First-principles data

## Ba2InTaO6 in Fm-3m, W on Ta's site
HSE06 hybrid DFT results
donor level (+1/0) above Ev: 3.76 eV
donor level (+1/0) below Ec: 2.12 eV
acceptor level (0/-1) above Ev: 4.35 eV
acceptor level (0/-1) below Ec: 1.53 eV